DFT results

- IrZn₆ (Cmmm, #65): r²SCAN unit-cell volume (14 atoms) 207.8 Å³, volume per atom 14.84 Å³
- pyrite-type osmium diselenide: r²SCAN volume of the conventional unit cell (Z = 4) 213.9 Å³
- copper (Cu): EAM (force field) unit cell volume 47.24 Å³, number of atoms in the cell 4
- ScAgIn2 (Fm-3m): LDA unit cell volume 314.5 Å³, number of formula units Z 4, volume per atom 19.66 Å³
- KNa(NO₃)₂ (R3̄, #148): r²SCAN unit cell volume (hexagonal axes) 426.6 Å³, number of formula units Z 3
- Sr2ScAu4Ga3 (P-4m2): r²SCAN unit cell volume (10 atoms) 221.1 Å³, volume per atom 22.11 Å³
- Al2Cu (P4/mmm): r²SCAN+rVV10 volume of the conventional unit cell 47.32 Å³, number of formula units Z 1
- YZnAsO (P4/nmm, #129): r²SCAN+rVV10 conventional cell volume 135.8 Å³, number of atoms in the cell 8, volume per atom 16.97 Å³